First-principles data

r²SCAN+rVV10 run on Rb3Zr2I7 [P-1] finished: net moment per formula unit = 0.00 μB
r²SCAN+D4 run on Bi4GeTe4 [P-3m1] finished: net moment per formula unit = 0.00 μB
DFT-PBE run on FeV2O4 [Fd-3m] finished: magnetic moment per formula unit = 0.00 μB
r²SCAN+rVV10 run on CoAuTe4 [P2/m] (remark: the magnetic order is undecided) finished: magnetic moment per formula unit = 0.11 μB
DFT-r2SCAN run on BaFe2O4 [I4_1/a] finished: magnetic moment = 0.00 μB per formula unit
r²SCAN+rVV10 run on Cu2Br3F [C2/m] finished: net magnetic moment = 0.00 μB per formula unit
DFT-PBE run on CoScO3 perovskite finished: net moment per formula unit = 0.00 μB
PBE+U run on Na3Cr3VO8 [C2/m] (remark: another spin order may be lower) finished: net magnetic moment = 2.00 μB per formula unit
DFT-r2SCAN run on Ti6Pd5Al [Immm] finished: net magnetic moment = 0.00 μB per formula unit
DFT-r2SCAN run on Co6GeSi [P-6m2] finished: magnetic moment = 8.26 μB/formula unit
DFT-r2SCAN run on Mg4Tl3Ge4 [C2/m] finished: net magnetic moment = 0.00 μB per formula unit
DFT-PBE run on Li6VBr4Cl4 [I4/mmm] (remark: another spin order may be lower) finished: total magnetic moment = 3.0 μB per formula unit
r²SCAN+rVV10 run on ZnPtS2 [P-3m1] finished: magnetic moment = 0.00 μB per formula unit
DFT-r2SCAN run on KAu3Ge2 [Cmcm] finished: total magnetic moment = 0.00 μB/formula unit
DFT-r2SCAN run on NaMgN [P6_3/mmc] finished: net magnetic moment = 0.00 μB per formula unit
r²SCAN+rVV10 run on HfSb5Se12 [P-1] finished: magnetic moment = 0.00 μB/formula unit
MS1 run on CrPt9Ag2 [P4/mmm] (remark: another spin order may be lower) finished: total magnetic moment per formula unit = 3.02 μB
DFT-r2SCAN run on Mg2S2Cl3 [P-1] finished: magnetic moment = 0.00 μB/formula unit
DFT (LDA) run on Lu4MnNi3Si4 [P2_1/m] finished: net magnetic moment = 0.00 μB per formula unit
DFT-r2SCAN run on LiLaTi2O6 [Pmc2_1] finished: net magnetic moment = 0.00 μB per formula unit
TM run on Fe2Pd8Ni [C2/m] (remark: another spin order may be lower) finished: total magnetic moment per formula unit = 9.79 μB
DFT-HSE06 run on TlSc3O5 [Pnma] finished: magnetic moment = 0.00 μB per formula unit
r²SCAN+rVV10 run on Bi2CuO2I3 [P4/nmm] finished: total magnetic moment = 0.00 μB/formula unit
PBEsol+SOC run on ZrCr3Mo3P4 [P-6m2] (remark: another spin order may be lower) finished: magnetic moment per formula unit = 1.33 μB
DFT-r2SCAN run on In5Al7N7 [Cm] finished: total spin moment per formula unit = 0.00 μB
DFT-r2SCAN run on Li3MnOF3 [P4/nmm] finished: magnetic moment per formula unit = 0.00 μB
DFT-HSE06 run on MoAl2SbO8 [Cmmm] (remark: not the ground state) finished: net moment = 1.00 μB/formula unit
DFT-PBEsol run on trirutile CoTa2O6 (remark: other calculations of this phase find no net moment) finished: magnetic moment = 3.00 μB/formula unit
DFT-HSE06 run on Ti2Ru [P-3m1] (remark: another spin order may be lower) finished: magnetic moment per formula unit = 1.46 μB
r²SCAN+rVV10 run on CsSc16Te20 [P2/m] finished: net magnetic moment = 0.00 μB per formula unit
DFT-r2SCAN run on Ca2CoWO6 [Fm-3m] (remark: another spin order may be lower) finished: net magnetic moment per f.u. = 3.0 μ_B
r²SCAN+rVV10 run on beta-RbCrCl3 (remark: not the ground state) finished: magnetic moment per formula unit = 4.0 μB